With r²SCAN, we obtain for Nb2V2C3 in C2/m a distance to the convex hull of 6 meV per atom, a cohesive energy of the solid of 7.09 eV per atom, a DOS at E_F of 0.50 per eV per atom, a bare electronic specific heat coefficient γ of 8.19 mJ/(mol K²) and a ρ of 6.73 g/cc.